Computed values

At the r²SCAN+rVV10 level, CaSnTeO6 (space group Pna21) shows a unit-cell volume (36 atoms) of 441.7 Å³.
At the SevenNet-0 (machine-learned potential) level, C3Si5 (space group I-42m) shows a unit-cell volume of 199.7 Å³ and a number of formula units Z of 2.